Calculated properties

Within PBEsol, TaNb₄Ga₃ [I4/mcm, #140] is found to have a unit cell volume (32 atoms) of 527.0 Å³.
BaBi₂O₄ [C2/m, #12] was studied in MACE-MPA-0+D3(BJ) (machine-learned potential), where its unit cell volume (28 atoms) equals 549.8 Å³.